DFT results

r²SCAN+rVV10 run on AgZn2GaTe4 (I-42m), temp. 300 K finished: median phonon mean free path for heat conduction = 140 nm, median group velocity of heat-carrying phonons = 1.8 km/s, median relaxation time τ of the heat carriers = 63 ps
r²SCAN+rVV10 run on Zn3In2Se6 (R3), temp. 300 K finished: median phonon mean free path for heat conduction = 110 nm, median group velocity of heat-carrying phonons = 1.8 km/s, median relaxation time τ of the heat carriers = 46 ps
r2SCAN run on Y4Al2O9 (P2_1/c), temp. 600 K finished: median phonon mean free path for heat conduction = 21 nm, median group velocity of heat-carrying phonons = 3.6 km/s, median relaxation time τ of the heat carriers = 5.2 ps
r2SCAN run on YScS3 (Pnma), temp. 600 K finished: median phonon mean free path for heat conduction = 3.5 nm, median group velocity of heat-carrying phonons = 2.3 km/s, median relaxation time τ of the heat carriers = 1.7 ps
r2SCAN run on CeOs4B4 (P4_2/n), temp. 600 K finished: median phonon mean free path for heat conduction = 34 nm, median group velocity of heat-carrying phonons = 2.5 km/s, median relaxation time τ of the heat carriers = 14 ps
r²SCAN+rVV10 run on NbS3-HP (P2_1/m), temp. 300 K finished: median phonon mean free path for heat conduction = 51 nm, median group velocity of heat-carrying phonons = 2.6 km/s, median relaxation time τ of the heat carriers = 17 ps
r²SCAN+rVV10 run on Pb2CdO2Br2 (C2/m), temp. 600 K finished: median phonon mean free path for heat conduction = 9.5 nm, median group velocity of heat-carrying phonons = 1.5 km/s, median relaxation time τ of the heat carriers = 5.4 ps
r²SCAN+U run on La2CoAlO6 (R-3), at 300 K finished: median phonon mean free path for heat conduction = 4.1 nm, median group velocity of heat-carrying phonons = 2.9 km/s, median relaxation time τ of the heat carriers = 2.4 ps